Calculated properties

With r2SCAN+rVV10, we obtain for TaTiSe4 (space group P2/m) a volume of 22.2 Å³/atom.

Calculations on CaCl2·2H2O (space group Pbcn) with r2SCAN+rVV10 shifted to the HSE06 gap yield a refractive index at 589 nm (along a) of 1.60, a refractive index at 589 nm (along b) of 1.61 and a refractive index at 589 nm (along c) of 1.61.

With r2SCAN, we obtain for Bi2LaO6 (space group P-31m) an electrons per atom (filled shells, Bi 6p) of 1.1, a band centre from the Fermi level (filled shells, Bi 6p) of -5.45 eV, an electrons per atom (filled shells, O 2p) of 4.9 and a band centre from the Fermi level (filled shells, O 2p) of -3.66 eV.

Calculations on SnPd5Se (space group P4/mmm) with r2SCAN yield an electrons per atom (filled shells, Pd 4d) of 9.3, a band centre from the Fermi level (filled shells, Pd 4d) of -3.07 eV, an electrons per atom (filled shells, Sn 5s) of 1.4, a band centre from the Fermi level (filled shells, Sn 5s) of -8.31 eV, an electrons per atom (filled shells, Sn 5p) of 2.5 and a band centre from the Fermi level (filled shells, Sn 5p) of -4.37 eV.

With r2SCAN, we obtain for Y2Cu3Si (space group Pmm2) an elastic constant (C44) of 43.4 GPa, an elastic constant (C55) of 32.5 GPa and an elastic constant (C66) of 46.3 GPa.

When CaO2 (tetragonal, I4/mmm) is measured, the refractive index is 1.895 (at 589 nm). With r2SCAN, we obtain for calcium dioxide (space group Immm) a lowest optical phonon at the zone centre (negative if imaginary) of 231.0 cm⁻¹, a mean electronic relative permittivity of 3.058 and a long-wavelength refractive index (mean over directions) of 1.749.

With r2SCAN+rVV10 shifted to the HSE06 gap, we obtain for AgK2GeBr5 (space group Cmc2_1) a refractive index at 589 nm (along a) of 2.09, a refractive index at 589 nm (along b) of 2.05 and a refractive index at 589 nm (along c) of 2.05.

Calculations on N incorporated on the P sublattice in magnesium tetraphosphide (space group P2_1/c) (Wyckoff site 4e at 0.25, 0.21, 0.75, growth conditions giving the lowest defect formation energy) with r2SCAN with HSE06 band edges yield a formation energy with Fermi level at valence band top (charge 0) of 1.28 eV.

Calculations on a Tb monovacancy in Ho3TbS6 (space group P2_1/m) (under the most favorable growth conditions for the defect) with r2SCAN with HSE06 band edges (remark: further charges may be stable) yield a formation energy with Fermi level at valence band top (charge +1) of 1.71 eV, a formation energy with Fermi level at valence band top (charge 0) of 2.94 eV, a formation energy with Fermi level at valence band top (charge -1) of 3.05 eV and a formation energy with Fermi level at valence band top (charge -3) of 4.95 eV.

With r2SCAN+U, we obtain for copper(II) metasilicate (space group P2_1/m) a density of 4.05 g/cm³.

Calculations on beta-plumbic oxide (space group P4_2/mnm) with r2SCAN+SOC (remark: The undoped crystal's own electrons and holes change the coefficient by 10 μV/K or more up to 10²⁰ per cm³ at 300 K, up to 10²¹ at 600 K and up to 10²¹ at 900 K, and the second set's often at heavier doping and lower temperature too. Those values, of which some even have their sign reversed, hang on the overlap, and on giving electrons and holes the same relaxation time. r2SCAN can close a real gap. HSE06 gives these bands a gap of 0.07 eV) yield a undoped conductivity over relaxation time (a, 300 K) of 8.5 ×10¹⁸ per Ω m s, a undoped conductivity over relaxation time (a, 600 K) of 14 ×10¹⁸ per Ω m s, a undoped conductivity over relaxation time (a, 900 K) of 20 ×10¹⁸ per Ω m s, a undoped conductivity over relaxation time (c, 300 K) of 11 ×10¹⁸ per Ω m s, a undoped conductivity over relaxation time (c, 600 K) of 17 ×10¹⁸ per Ω m s and a undoped conductivity over relaxation time (c, 900 K) of 24 ×10¹⁸ per Ω m s.

With r2SCAN, we obtain for PdCaBaO3 (space group C2/m) an elastic constant (C44) of 32.4 GPa, an elastic constant (C55) of 46.5 GPa, an elastic constant (C66) of 58.9 GPa, an elastic constant (C15) of 24.6 GPa, an elastic constant (C25) of 2.1 GPa and an elastic constant (C35) of 0.7 GPa.

Calculations on AlAu6Ti (space group C2/m) with r2SCAN yield a quadrupole coupling size (Al) of 4.34 MHz and a highest NQR line (Al) of 1.15 MHz.

Calculations on Al9HfLi2 (space group P4/mmm) with r2SCAN yield a colour CIELAB (L*) of 87, a colour CIELAB (a*) of -1, a colour CIELAB (b*) of -1 and a colour CIELAB (C*) of 1.

With PET-MAD-S 1.6 (machine-learned potential), we obtain for Al3Pd4La2Si (space group P-4m2) ((100) plane strained biaxially by +2.4%) an energy relative to the unstrained cell of 10.56 meV/atom and a mean in-plane stress, positive in tension of 3.486 GPa.

Calculations on CuScSnS3 (space group Pnma) with HSE06 yield a calculated band gap of 2.38 eV.

Calculations on Pd2SrGe (space group Pnma) with r2SCAN yield a quadrupole coupling size (Pd) of 111 MHz, a highest NQR line (Pd) of 30.6 MHz, a field gradient Vzz (Ge) of 4.83 ×10²¹ V/m², a field gradient's asymmetry (Ge) of 0.36, a quadrupole coupling size (Ge) of 22.9 MHz and a highest NQR line (Ge) of 3.78 MHz.

With HSE06, we obtain for Ta2Cr3Co (space group R-3m) a density of states within about 0.4 eV of the Fermi level of 0.462 states/eV per atom, a spin polarisation near the Fermi level of 25.66 % and a largest spin moment on one atom of 1.914 μB.

Calculations on a S-on-Bi antisite in Bi2OS2 (space group P4/nmm) (growth environment most conducive to this defect, lattice site 2c (0.25, 0.25, 0.63)) with r2SCAN+rVV10 with HSE06 band edges yield a formation energy with Fermi level in mid gap of 1.81 eV.

Calculations on Nb on W's site in scheelite-type BaWO4 (space group I41/a) with r2SCAN with HSE06 band edges (remark: further charges may be stable) yield a zero phonon line (electron capture at charge 0) of 4.44 eV, a relaxation energy (electron capture at charge 0) of 1.00 eV, a mean phonon energy (electron capture at charge 0) of 57 meV, a lower bound on the Huang Rhys factor (electron capture at charge 0) of 17.7, a classical barrier to nonradiative capture (electron capture at charge 0) of 2.94 eV and an emission peak if radiative (electron capture at charge 0) of 3.43 eV.

Calculations on Tl3NbO4 (space group Pmn21) with an optimally tuned hybrid (PBE-based) yield a tuned share of exact exchange at short range of 19.9 % and a spread of the Wannier function that it's tuned on of 3.51 Å².

With HSE06+SOC, we obtain for the interface of MgSe with Mg0.375Zn0.625Se (substrate: InP(001)) an electron barrier from the first layer into the second of -0.367 eV, a hole barrier from the first layer into the second of -0.633 eV, a calculated first layer's gap of 3.524 eV and a calculated second layer's gap of 2.523 eV.

Calculations on Rb6H2ICl3 (space group C2/m) with r2SCAN+rVV10 yield a quadrupole coupling size (I) of 58.2 MHz and a highest NQR line (I) of 17.2 MHz.

Calculations on C on Al's site next to C on O's site in α-Al2O3 (space group R-3c) with HSE06 (remark: the host may rearrange around C_Al–C_O(+4); a level of C_Al–C_O may be missing) yield a binding energy (positive if they attract) (C_Al(+1) + C_O(+3) → C_Al–C_O(+4)) of 3.15 eV.